DFT results

## NiMgC₂ in P4/nmm
r²SCAN results
bulk modulus B_0: 152 GPa

## CoNiP₄O₁₂ in C2/c
r²SCAN+U results
elastic constant C46: -6.8 GPa